Computed values

1. C11H11NO5Zn (space group P-1): r²SCAN+rVV10 energy above the ground-state hull 162 meV atom⁻¹, atomisation energy per atom 4.97 eV atom⁻¹, crystallographic density D_x 1.76 g/cm3
2. Pr2WN4 (space group Fddd): r2SCAN (remark: 4f levels left out) energy above the ground-state hull 26 meV atom⁻¹, crystallographic density D_x 7.40 g/cm3, formation energy per atom including spin-orbit coupling -1.301 eV atom⁻¹
3. C17H9Cl2NO3Pb (space group P-1): r²SCAN+rVV10 energy above the ground-state hull 242 meV atom⁻¹, atomisation energy per atom 5.43 eV atom⁻¹, crystallographic density D_x 2.48 g/cm3, formation energy per atom including spin-orbit coupling -0.233 eV atom⁻¹
4. Ba3MoO9Sc2 (space group P-3m1): r2SCAN energy above the ground-state hull 0.0 meV atom⁻¹, atomisation energy per atom 6.27 eV atom⁻¹, crystallographic density D_x 5.88 g/cm3
5. SrCuInP2 (space group C2/m): r2SCAN energy above the ground-state hull 92 meV atom⁻¹, atomisation energy per atom 3.61 eV atom⁻¹, crystallographic density D_x 4.50 g/cm3
6. CoLa4Zn (space group P21/m): r2SCAN energy above the ground-state hull 67 meV atom⁻¹, atomisation energy per atom 3.74 eV atom⁻¹, crystallographic density D_x 6.56 g/cm3
7. Ba2InScTe5 (space group Cmc21): r²SCAN+rVV10 energy above the ground-state hull 5 meV atom⁻¹, atomisation energy per atom 4.13 eV atom⁻¹, crystallographic density D_x 5.63 g/cm3, formation energy per atom including spin-orbit coupling -1.479 eV atom⁻¹
8. DyLiO12P4 (space group C2/c): r2SCAN (remark: 4f levels left out) energy above the ground-state hull 0.0 meV atom⁻¹, crystallographic density D_x 3.66 g/cm3; vs measured: density = 3.642 g/cm³ (single crystal, 298 K, single-crystal X-ray diffraction)
9. ORb4Te (space group Cmcm): r²SCAN+rVV10 energy above the ground-state hull 19 meV atom⁻¹, atomisation energy per atom 2.62 eV atom⁻¹, crystallographic density D_x 3.85 g/cm3, formation energy per atom including spin-orbit coupling -1.171 eV atom⁻¹
10. BiBrCdO2 (space group P21/m): r²SCAN+rVV10 energy above the ground-state hull 0.0 meV atom⁻¹, atomisation energy per atom 3.52 eV atom⁻¹, crystallographic density D_x 7.30 g/cm3, formation energy per atom including spin-orbit coupling -1.229 eV atom⁻¹
11. AlBBaF2O3 (space group P63/m): r2SCAN energy above the ground-state hull 0.0 meV atom⁻¹, atomisation energy per atom 6.21 eV atom⁻¹, crystallographic density D_x 4.47 g/cm3
12. Cr2O4Sr (space group P21/m): r²SCAN+U energy above the ground-state hull 12 meV atom⁻¹, crystallographic density D_x 5.03 g/cm3
13. Ba2CaNpO6 (space group P21/c): r²SCAN+U energy above the ground-state hull 0.0 meV atom⁻¹, crystallographic density D_x 6.65 g/cm3
14. YGaTeO6 (space group P-31c): r2SCAN energy above the ground-state hull 0.0 meV atom⁻¹, atomisation energy per atom 5.17 eV atom⁻¹, crystallographic density D_x 5.76 g/cm3, formation energy per atom including spin-orbit coupling -2.238 eV atom⁻¹
15. TaF5 (space group Pnma): r²SCAN+rVV10 energy above the ground-state hull 16 meV atom⁻¹, atomisation energy per atom 5.60 eV atom⁻¹, crystallographic density D_x 5.07 g/cm3, formation energy per atom including spin-orbit coupling -3.469 eV atom⁻¹; vs measured: TaF5 (C2/m): density = 5 g/cm³; TaF5 (monoclinic, C2/m): formation enthalpy = -1903.3 kJ/mol (298 K)
16. CaCu4O24Re3Sr8 (space group Pm-3m): r²SCAN+U energy above the ground-state hull 59 meV atom⁻¹, crystallographic density D_x 6.30 g/cm3, formation energy per atom including spin-orbit coupling -2.329 eV atom⁻¹
17. AgCuSe (space group Cm): r2SCAN energy above the ground-state hull 49 meV atom⁻¹, atomisation energy per atom 3.20 eV atom⁻¹, crystallographic density D_x 6.81 g/cm3; vs measured: AgCuSe (eucairite): density = 7.91 g/cm³ (X-ray density from cell)
18. NaCuMnTe2 (space group P3m1): r²SCAN+rVV10 energy above the ground-state hull 11 meV atom⁻¹, atomisation energy per atom 3.33 eV atom⁻¹, crystallographic density D_x 5.30 g/cm3, formation energy per atom including spin-orbit coupling -0.579 eV atom⁻¹
19. r-BN: r²SCAN+rVV10 energy above the ground-state hull 0.0 meV atom⁻¹, atomisation energy per atom 6.96 eV atom⁻¹, crystallographic density D_x 2.34 g/cm3; vs measured: density = 2.29 g/cm³ (r-BN); BN (phase not stated): cohesive energy = 6.68 eV per atom (heats of formation)
20. Na2P2Se6Tl2 (space group C2/m): r²SCAN+rVV10 energy above the ground-state hull 69 meV atom⁻¹, atomisation energy per atom 3.07 eV atom⁻¹, crystallographic density D_x 4.83 g/cm3, formation energy per atom including spin-orbit coupling -0.523 eV atom⁻¹
21. BSe (space group R3m): r²SCAN+rVV10 energy above the ground-state hull 30 meV atom⁻¹, atomisation energy per atom 4.71 eV atom⁻¹, crystallographic density D_x 4.58 g/cm3
22. CeCuAs2 (space group P4/nmm): r2SCAN energy above the ground-state hull 0.0 meV atom⁻¹, atomisation energy per atom 4.36 eV atom⁻¹, crystallographic density D_x 7.37 g/cm3
23. CoHfMg30O32 (space group P4/mmm): r²SCAN+U energy above the ground-state hull 92 meV atom⁻¹, crystallographic density D_x 4.06 g/cm3, formation energy per atom including spin-orbit coupling -2.947 eV atom⁻¹
24. La2PrRb3Te6 (space group C2/m): r²SCAN+rVV10 (remark: 4f levels left out) energy above the ground-state hull 0.0 meV atom⁻¹, crystallographic density D_x 4.97 g/cm3
25. Ce3K3NpS8 (space group R-3m): r²SCAN+rVV10 energy above the ground-state hull 26 meV atom⁻¹, atomisation energy per atom 5.09 eV atom⁻¹, crystallographic density D_x 3.89 g/cm3
26. Rb2FeSnCl6 (space group Immm): r²SCAN+U+rVV10 energy above the ground-state hull 43 meV atom⁻¹, crystallographic density D_x 3.26 g/cm3, formation energy per atom including spin-orbit coupling -1.606 eV atom⁻¹
27. BaIn2Te4Th (space group P2/m): r²SCAN+rVV10 energy above the ground-state hull 106 meV atom⁻¹, atomisation energy per atom 4.07 eV atom⁻¹, crystallographic density D_x 6.08 g/cm3, formation energy per atom including spin-orbit coupling -1.075 eV atom⁻¹
28. F7Rb2TlZn2 (space group I4/mmm): r2SCAN energy above the ground-state hull 17 meV atom⁻¹, atomisation energy per atom 3.70 eV atom⁻¹, crystallographic density D_x 5.68 g/cm3, formation energy per atom including spin-orbit coupling -2.628 eV atom⁻¹
29. Li3Y3HfSe8 (space group R-3m): r2SCAN energy above the ground-state hull 3 meV atom⁻¹, atomisation energy per atom 4.79 eV atom⁻¹, crystallographic density D_x 5.02 g/cm3, formation energy per atom including spin-orbit coupling -1.876 eV atom⁻¹
30. O10Te2V2Zn (space group P-1): r2SCAN energy above the ground-state hull 0.0 meV atom⁻¹, atomisation energy per atom 4.75 eV atom⁻¹, crystallographic density D_x 5.35 g/cm3, formation energy per atom including spin-orbit coupling -1.821 eV atom⁻¹
31. N5Sr5Ta (space group Pbcm): r2SCAN energy above the ground-state hull 0.0 meV atom⁻¹, atomisation energy per atom 4.85 eV atom⁻¹, crystallographic density D_x 5.44 g/cm3, formation energy per atom including spin-orbit coupling -1.134 eV atom⁻¹
32. GaMg2N4P (space group Pmn21): r2SCAN energy above the ground-state hull 34 meV atom⁻¹, atomisation energy per atom 4.57 eV atom⁻¹, crystallographic density D_x 3.88 g/cm3